When the Pd3NiCu2(110) surface (P4/mmm) (slab thickness = 4.1 Å) is calculated with HSE06, the vacuum work function is 4.9 eV.

We ran r2SCAN+rVV10 on the InPb2Bi(112) surface (P4/mmm) and found that its vacuum work function is 3.9 eV.

When the HfInSe2(11-20) surface (R3m) (slab thickness = 5.4 Å) is calculated with LDA, the vacuum work function is 4.3 eV.

We ran r2SCAN on the Nb6AlSb(211) surface (Pm-3) and found that its vacuum work function is 3.8 eV.

When the (20-21) surface of Sc6Zr2N (P-3m1) is calculated with r2SCAN, the vacuum work function is 3.5 eV.

When the TiIrSi(111) surface (Pnma) is calculated with r2SCAN, the vacuum work function is 4.4 eV.

When the TaMn2B4(011) surface (Immm) (Mn-terminated, with B beneath) is calculated with r2SCAN, the vacuum work function is 4.1 eV.

We ran r2SCAN on the Rb2LaNb2O7(100) surface (Cmcm) and found that its vacuum work function is 1.7 eV.